Simulation summary

ordered In0.125Ga0.875N(021) (#8), top layer Ga4N3, then N and, on the other side, top layer InGa3N4, then N | r²SCAN | surface energy averaged over both terminations 1.72 J/m2 | occupied surface-state energy relative to the VBM 0.23 eV | offset of the empty surface band minimum below the bulk CBM 0.21 eV | average isotropic surface stress (positive = tensile) -1.1 N/m
Ag2ZnSnS4 (I-4), (001) surface, ending in half a plane of AgZn over 2 S | r²SCAN | surface energy averaged over both terminations 0.64 J/m2 | average isotropic surface stress (positive = tensile) -0.1 N/m
W3NiB3 (Cmcm), (001) surface, ending in Ni over WB and, on the other side, ending in WB over WB and WB | r²SCAN | surface energy averaged over both terminations 3.61 J/m2 | average isotropic surface stress (positive = tensile) 3.6 N/m
Ba2MnTaO6(001) (#139), top layer MnTaO4, then O and, on the other side, top layer O, then 2 Ba | r²SCAN+U | surface energy averaged over both terminations 1.14 J/m2 | occupied surface-state energy relative to the VBM 0.49 eV | average isotropic surface stress (positive = tensile) 2.2 N/m
C26H22Bi2Br6S4 (P-1), (010) surface, ending in H over H, C, H, H, CHS, 2 C (out of C2Br) and C and, on the other side, ending in Br (out of C2Br) over 2 Br, H, H, C, Bi, Bi, H, H and CHS | r²SCAN+rVV10 | surface energy averaged over both terminations 0.17 J/m2 | occupied surface-state energy relative to the VBM 0.28 eV | offset of the empty surface band minimum below the bulk CBM 0.18 eV | average isotropic surface stress (positive = tensile) 0.0 N/m
1:2 ordered perovskite Ba3MgNb2O9(10-10), top layer half a plane of BaMgO, then 2 O | r²SCAN | surface energy averaged over both terminations 1.21 J/m2 | occupied surface-state energy relative to the VBM 0.11 eV | average isotropic surface stress (positive = tensile) -0.2 N/m
MnAl4 (Cm), (001) surface, ending in Mn over 2 Al and, on the other side, ending in 2 Al over Al, 2 Al and 2 Mn | r²SCAN | surface energy averaged over both terminations 1.30 J/m2 | average isotropic surface stress (positive = tensile) 1.1 N/m
Gd2V2O7(110) (#227), top layer GdVO3, then 2 O and, on the other side, top layer 2 O, then GdV | r²SCAN | surface energy averaged over both terminations 1.04 J/m2 | average isotropic surface stress (positive = tensile) 1.3 N/m
YIr6Ge3Si (P-6m2), (10-10) surface, ending in half a plane of Ir over Y and, on the other side, ending in half a plane of Ir over 2 Ge | r²SCAN | surface energy averaged over both terminations 2.20 J/m2 | average isotropic surface stress (positive = tensile) 2.6 N/m
Y2Co7(01-12) (#166), top layer Y, then 2 Co and, on the other side, top layer Co, then 2 Co and Co | r²SCAN | surface energy averaged over both terminations 1.81 J/m2 | average isotropic surface stress (positive = tensile) 2.4 N/m
Y4GeN3(0001) (#194), top layer Y, then N and, on the other side, top layer Ge, then Y | r²SCAN | surface energy averaged over both terminations 2.32 J/m2 | average isotropic surface stress (positive = tensile) 2.2 N/m
Ti6Al2N(10-11) (#164), top layer TiAl, then N and, on the other side, top layer 2 Ti, then 2 Ti | r²SCAN | surface energy averaged over both terminations 2.28 J/m2 | average isotropic surface stress (positive = tensile) 1.5 N/m
Sc3Ti5N8(01-12) (#166), top layer Sc2Ti2N4, then ScTi3N4 and, on the other side, top layer ScTi3N4, then Sc2Ti2N4 | r²SCAN | surface energy averaged over both terminations 1.42 J/m2 | average isotropic surface stress (positive = tensile) 3.6 N/m
Y4Co2InGe4(100) (#12), top layer In, then Ge and, on the other side, top layer Ge, then Y | r²SCAN | surface energy averaged over both terminations 1.20 J/m2 | average isotropic surface stress (positive = tensile) 0.4 N/m
Ti5Ga4(0001) (#193), top layer Ti2Ga, then Ti3Ga3 and, on the other side, top layer Ti3Ga3, then Ti2Ga | r²SCAN | surface energy averaged over both terminations 1.88 J/m2 | average isotropic surface stress (positive = tensile) 1.5 N/m
Ba4AuGa(001) (#123), top layer Ba, then Au and, on the other side, top layer Ba, then Ga | r²SCAN+rVV10 | surface energy averaged over both terminations 0.35 J/m2 | cleavage energy per unit area 43.4 meV/Å^2 | average isotropic surface stress (positive = tensile) 0.1 N/m